According to DFT (r2SCAN), Li2(BF4)F in I4_1/amd, tetragonal has a conventional cell volume of 316.5 Å³ and a number of atoms in the cell of 32.

According to hybrid DFT (HSE06), Cu3AuTiS4 in P-43m, cubic has a unit cell volume (Z = 1) of 169.4 Å³ and a volume per atom of 18.82 Å³.

At the DFT (r2SCAN) level, RbKCu2H4 in C2, monoclinic shows a conventional cell volume of 266.2 Å³, a number of atoms in the cell of 16 and a volume per atom of 16.64 Å³.

According to DFT (PBE), NbO2 in I41/amd has a conventional cell volume (12 atoms) of 144.4 Å³.